Calculated properties

LiRaAs (P63/mmc) | r2SCAN+rVV10 | shear modulus: 27.3 GPa | Young's modulus: 65.8 GPa | Poisson ratio: 0.20 | density: 5.88 g/cm³ | hydrostatic bulk modulus: 37.0 GPa | universal anisotropy index: 0.08
AlNOSr (Pca21, orthorhombic) | DFT (r2SCAN) | field gradient Vzz (Sr): -9.99 ×10²¹ V/m² | field gradient's asymmetry (Sr): 0.35 | quadrupole coupling size (Sr): 73.7 MHz | highest NQR line (Sr): 12.2 MHz | field gradient Vzz (Al): 1.91 ×10²¹ V/m² | field gradient's asymmetry (Al): 0.71
Be2SSe (I-42d, tetragonal), -3% biaxial strain in the (100) plane | DD-RSH-CAM | computed band gap: 3.77 eV
H5K3Pt (P4/mbm, tetragonal) | hybrid DFT (HSE06) | computed least direct gap: 4.53 eV | computed band gap with spin-orbit coupling: 4.14 eV | computed least direct gap with spin-orbit coupling: 4.43 eV